DFT results

Formula & Space group & System & Method & Result \\
\hline
C$_6$H$_{18}$Cl$_2$N$_{18}$NiO$_4$ & P3 & - & r²SCAN+rVV10 shifted to the HSE06 gap & static refractive index n(0) 1.67; ε$_{inf}$ 2.80; 589 nm refractive index 1.69; birefringence in the long-wavelength limit 0.055; Δn at 589 nm 0.059; Abbe number 55 \\
Ca$_2$Cu$_2$Zn$_{15}$ & R$\bar{3}$m & - & r2SCAN meta-GGA & ħω_p 4.92 eV; root-mean-square Fermi velocity 6.97 ×10⁵ m/s; figure of merit ρ$_{0λ}$ 15.3 ×10⁻¹⁶ Ω m²; lowest plasma frequency ω$_p$ 4.52 eV; highest plasma frequency ω$_p$ in any direction 5.64 eV; product of bulk resistivity and mean free path (ρ$_{0λ}$) along the optimal axis 12.2 ×10⁻¹⁶ Ω m² \\
ordered In$_{0.75}$Al$_{0.25}$Bi & P$\bar{4}$m2 & - & r²SCAN+D4+SOC & formation energy per atom 0.0 eV/atom \\
ZnAlBO4 & I-4 & -0.8% biaxial strain in the (001) plane & r2SCAN meta-GGA & strain perpendicular to the (001) plane 1.052 % \\
AgTlSnCl$_6$ & P312 & - & optB88-vdW & directionally averaged hole effective mass (harmonic mean) 1.503 m0; G$_{Hill}$ 4.20 GPa; modulus of elasticity (Hill average) 11.72 GPa; elastic stiffness constant C$_{11}$ 33.12 GPa; elastic stiffness constant C$_{12}$ 24.52 GPa; elastic stiffness constant C$_{13}$ 13.79 GPa \\
VNi$_2$P$_2$ & P$\bar{3}$m1 & - & r2SCAN meta-GGA & mean Bader atomic volume of vanadium 9.8 Å³; mean Bader atomic volume of nickel 11.1 Å³; mean Bader atomic volume of phosphorus 16.0 Å³ \\
Sr$_6$Y$_2$Al$_4$O$_{15}$ & C2 & Al-on-Y antisite defect (Al$_{\mathrm{Y}}$) & HSE06 hybrid DFT & (0/-2) defect level above the top of the valence band 5.33 eV; (0/-2) defect level below the bottom of the conduction band 0.39 eV \\
Fddd TiGe2(010) on Pm-3m LaB6(111) & - & - & r²SCAN+rVV10 & interface separation energy 1.49 J/m²; shortest interatomic distance across the interface 2.07 Å; interfacial contact potential 0.768 eV \\